| Crystal | Space group | System | Theory | Result | experiment |
|---|---|---|---|---|---|
| KCuZnF$_{6}$ | R$\bar{3}$ | - | r2SCAN meta-GGA | volumetric mass density 3.93 g/cm3; cohesive energy of the solid 3.58 eV atom⁻¹ | - |
| LiIr | P$\bar{6}$m2 | - | r2SCAN meta-GGA | volumetric mass density 12.48 g/cm3; cohesive energy of the solid 4.61 eV atom⁻¹; DOS(E$_{F}$) 0.537 per eV per atom | - |
| CrBrCl$_{2}$ | C2/m | - | r²SCAN+U+rVV10 | volumetric mass density 3.55 g/cm3; signed distance to the hull of all other phases (positive above) 1 meV atom⁻¹ | - |
| TmRu$_{3}$B$_{2}$ | P6/mmm | - | r2SCAN meta-GGA | volumetric mass density 10.61 g/cm3; signed distance to the hull of all other phases (positive above) 28 meV atom⁻¹; DOS(E$_{F}$) 0.59 per eV per atom | - |
| LaOs$_{2}$Si$_{2}$ | I4/mmm | - | r2SCAN meta-GGA | volumetric mass density 10.64 g/cm3; signed distance to the hull of all other phases (positive above) -120 meV atom⁻¹; cohesive energy of the solid 6.66 eV atom⁻¹; DOS(E$_{F}$) 0.42 per eV per atom | - |
| LiOsMoO6 | P42nm | - | r²SCAN+U | volumetric mass density 6.63 g/cm3; signed distance to the hull of all other phases (positive above) 47 meV atom⁻¹ | - |
| RbLaSe$_{2}$ | R$\bar{3}$m | - | r²SCAN+rVV10 | volumetric mass density 4.72 g/cm3; signed distance to the hull of all other phases (positive above) -141 meV atom⁻¹; cohesive energy of the solid 4.70 eV atom⁻¹ | - |
| Bi$_{3}$Al$_{2}$Te$_{3}$I$_{2}$Br$_{7}$ | Cm | - | r²SCAN+D4 | volumetric mass density 4.92 g/cm3; signed distance to the hull of all other phases (positive above) 23 meV atom⁻¹ | - |
| CsMn2N2 | I4/mmm | - | r2SCAN meta-GGA | volumetric mass density 5.26 g/cm3; cohesive energy of the solid 3.79 eV atom⁻¹; DOS(E$_{F}$) 0.902 per eV per atom | - |
| Tl$_{5}$Ag$_{9}$Se$_{6}$ | P312 | - | DFT (PBE) | volumetric mass density 8.07 g/cm3; signed distance to the hull of all other phases (positive above) 66 meV atom⁻¹; cohesive energy of the solid 2.56 eV atom⁻¹; DOS(E$_{F}$) 0.22 per eV per atom | - |
| Bi$_{2}$SnTe$_{2}$ | I4/mmm | - | r2SCAN meta-GGA | volumetric mass density 7.88 g/cm3; signed distance to the hull of all other phases (positive above) 109 meV atom⁻¹; cohesive energy of the solid 2.56 eV atom⁻¹; DOS(E$_{F}$) 0.56 per eV per atom | - |
| Li$_{5}$Ta$_{4}$Ir$_{9}$Al$_{2}$ | R3m | - | DFT (PBE) | volumetric mass density 14.71 g/cm3; signed distance to the hull of all other phases (positive above) 32 meV atom⁻¹; cohesive energy of the solid 6.27 eV atom⁻¹; DOS(E$_{F}$) 0.35 per eV per atom | - |
| AgGdTe$_{2}$ | P3m1 | - | r²SCAN+rVV10 | volumetric mass density 6.82 g/cm3; signed distance to the hull of all other phases (positive above) 25 meV atom⁻¹; cohesive energy of the solid 4.15 eV atom⁻¹ | AgGdTe2 (tetragonal, AgGdTe2 type): density 7.02 g/cm³ (X-ray) |
| Li$_{4}$CoO$_{4}$ | Cmcm | - | r²SCAN+U | volumetric mass density 2.89 g/cm3 | - |
| Ni2AlSi | P21 | - | r2SCAN meta-GGA | volumetric mass density 6.25 g/cm3; signed distance to the hull of all other phases (positive above) 12 meV atom⁻¹; cohesive energy of the solid 4.96 eV atom⁻¹; DOS(E$_{F}$) 0.36 per eV per atom | - |
| Ca$_{3}$Ni$_{4}$Ga$_{4}$ | I$\bar{4}$3m | - | r2SCAN meta-GGA | volumetric mass density 5.35 g/cm3; signed distance to the hull of all other phases (positive above) -36 meV atom⁻¹; cohesive energy of the solid 3.80 eV atom⁻¹; DOS(E$_{F}$) 0.40 per eV per atom | - |
| Cs$_{2}$KAcI$_{6}$ | R3 | - | r²SCAN+rVV10 | volumetric mass density 4.11 g/cm3; cohesive energy of the solid 3.26 eV atom⁻¹ | - |
| MgF$_{2}$ | I4/m | - | r2SCAN meta-GGA | volumetric mass density 2.57 g/cm3; cohesive energy of the solid 4.93 eV atom⁻¹ | MgF2 (P42/mnm): density 3.18 g/cm³ (Irtran 1), cohesive energy 1471 kJ/mol, or 5.082 eV per atom (atomization energy of the solid) |
| Sm2Mg3Tl | R-3m | - | r2SCAN meta-GGA | volumetric mass density 6.18 g/cm3; signed distance to the hull of all other phases (positive above) 53 meV atom⁻¹; DOS(E$_{F}$) 0.75 per eV per atom | - |
| WMnFe$_{2}$ | F$\bar{4}$3m | - | DFT (PBE) | volumetric mass density 11.67 g/cm3; signed distance to the hull of all other phases (positive above) 86 meV atom⁻¹; cohesive energy of the solid 5.49 eV atom⁻¹; DOS(E$_{F}$) 0.53 per eV per atom | - |
| BaMg$_{2}$Ag$_{2}$ | I4/mmm | - | DFT (PBE) | volumetric mass density 4.78 g/cm3; signed distance to the hull of all other phases (positive above) 43 meV atom⁻¹; cohesive energy of the solid 2.17 eV atom⁻¹; DOS(E$_{F}$) 0.48 per eV per atom | - |
| YAu$_{9}$ | P4/m | non-spin-polarized | r2SCAN meta-GGA | volumetric mass density 16.76 g/cm3; cohesive energy of the solid 3.78 eV atom⁻¹; DOS(E$_{F}$) 0.298 per eV per atom | - |
| ScCo$_{3}$B$_{2}$ | P6/mmm | - | r2SCAN meta-GGA | volumetric mass density 6.69 g/cm3; cohesive energy of the solid 5.56 eV atom⁻¹; DOS(E$_{F}$) 0.344 per eV per atom | - |
| KTaW$_{2}$O$_{9}$ | P3m1 | - | r2SCAN meta-GGA | volumetric mass density 6.90 g/cm3; signed distance to the hull of all other phases (positive above) 48 meV atom⁻¹; cohesive energy of the solid 6.40 eV atom⁻¹ | - |